DFT results

Q: What does r2SCAN give for MnFeB (C2/m)?
A: The modulus of elasticity in shear is 135 GPa and the Young's modulus (Y) is 325 GPa.

Task: estimate the r2SCAN+U result for Pb3Cu8ZnO8 (P2).
Answer: modulus of elasticity in shear 19 GPa and Young's modulus (Y) 51 GPa

Q: What does r2SCAN give for Mo2P (P21/m)?
A: The modulus of elasticity in shear is 133 GPa, the Young's modulus (Y) is 337 GPa, the Poisson's coefficient ν is 0.27, the crystal density is 8.32 g/cm3, the incompressibility K is 241 GPa and the universal elastic anisotropy index is 0.27.

Task: estimate the r2SCAN+rVV10 result for La4AuPS2 (P2/m).
Answer: modulus of elasticity in shear 31.2 GPa, Young's modulus (Y) 82.5 GPa, Poisson's coefficient ν 0.32, crystal density 6.53 g/cm3, incompressibility K 76.7 GPa and universal elastic anisotropy index 0.93